Computed values

formula	symmetry	case	functional	remark	energy relative to the C2 order [meV/atom]
Cu₂O₆PbSr₃	#2	ordered P1̄ structure with 44% unlike-atom pairs	SCAN+rVV10	doubtful: it includes the strain energy of another functional's geometry	2.874